magnesium silicofluoride (MgSiF6) (R$\bar{3}$, no. 148) by r²SCAN → vibrational entropy at 50 K 7.2 J/(mol K), vibrational entropy at 100 K 31.2 J/(mol K), vibrational entropy at 200 K 88.0 J/(mol K), vibrational entropy at 298 K 140.0 J/(mol K), vibrational entropy at 600 K 256.8 J/(mol K), vibrational entropy at 1000 K 352.8 J/(mol K)
LaNi$_{2}$PC (Cmcm, no. 63) by PBEsol+DMFT → Sommerfeld coefficient 12.040 mJ/(mol K²)
Pd$_{4}$Cd$_{3}$ (R$\bar{3}$, no. 148) by PBEsol+DMFT → Sommerfeld coefficient 6.769 mJ/(mol K²)
Sc$_{3}$ZrAs$_{4}$ (Cmmm, no. 65) by r²SCAN → hull distance 1 meV per atom, E$_{coh}$ 5.19 eV atom⁻¹, density of states at the Fermi level 0.23 per eV per atom, bare Sommerfeld coefficient 4.40 mJ/(mol K²), theoretical density 5.35 g/cm³
Zr4CuAs (P4/mcc) by r²SCAN → hull distance 65 meV per atom, E$_{coh}$ 5.47 eV atom⁻¹, density of states at the Fermi level 0.74 per eV per atom, bare Sommerfeld coefficient 10.50 mJ/(mol K²), theoretical density 7.13 g/cm³
Y5Te (P4/mmm) by r²SCAN → hull distance 109 meV per atom, E$_{coh}$ 4.23 eV atom⁻¹, density of states at the Fermi level 0.82 per eV per atom, bare Sommerfeld coefficient 11.64 mJ/(mol K²), theoretical density 5.09 g/cm³, ΔE$_{f}$ with SOC -0.415 eV atom⁻¹
Ba2Sr2P2O (I4/mmm) by r2SCAN+rVV10 → vibrational entropy at 50 K 42.0 J/(mol K), vibrational entropy at 100 K 107.8 J/(mol K), vibrational entropy at 200 K 204.4 J/(mol K), vibrational entropy at 298 K 268.1 J/(mol K), vibrational entropy at 600 K 386.4 J/(mol K), vibrational entropy at 1000 K 474.6 J/(mol K)
WC-type molybdenum mononitride (MoN), +1.2% shear strain between [11-20] and [0001] by PBEsol+DMFT → Sommerfeld coefficient 3.010 mJ/(mol K²)
ordered NiTe$_{0.25}$S$_{0.75}$ (Pm, no. 6), -0.75% uniaxial strain along [100] by PBEsol+DMFT → Sommerfeld coefficient 4.428 mJ/(mol K²)
RhPd$_{2}$Cu (R3m, no. 160) by r²SCAN → hull distance 92 meV per atom, E$_{coh}$ 4.35 eV atom⁻¹, density of states at the Fermi level 1.04 per eV per atom, bare Sommerfeld coefficient 9.76 mJ/(mol K²), theoretical density 11.28 g/cm³
Hf4AlGe (P4/mcc) by r²SCAN → hull distance 23 meV per atom, E$_{coh}$ 6.00 eV atom⁻¹, density of states at the Fermi level 0.62 per eV per atom, bare Sommerfeld coefficient 8.76 mJ/(mol K²), theoretical density 11.43 g/cm³, ΔE$_{f}$ with SOC -0.519 eV atom⁻¹
amorphous B$_{13}$Fe$_{87}$ by r²SCAN (remark: a learned potential made the glass) → vibrational entropy at 300 K 3.18 k_B per atom, zero-point energy (ZPE) 45.0 meV per atom